With r2SCAN, we obtain for Ba6Co25S27 (space group P-1) a Curie–Weiss temperature of -321 K.
With r2SCAN+U, we obtain for MnTiSb2O8 (space group Cmmm) a Curie–Weiss temperature of -35 K.
Calculations on Cr₃AuO₈ (space group C2/m) with r2SCAN+U yield a Curie–Weiss temperature of -16 K.
With r2SCAN, we obtain for TiP4 (space group C2/c) a Curie–Weiss temperature of -141 K.
With r2SCAN+U, we obtain for Zn3MnO4 (space group Pmn21) a Curie–Weiss temperature of 2.9 K.
With r2SCAN+U+rVV10, we obtain for InMnRbI₄ (space group P2₁/m) a Curie–Weiss temperature of -7.4 K.
With r2SCAN, we obtain for RuTl₂Br₂F₄ (space group P1̄) a Curie–Weiss temperature of -32 K.
With r2SCAN+U, we obtain for cobalt antimonate (space group P3̄1m) a Curie–Weiss temperature of -23 K.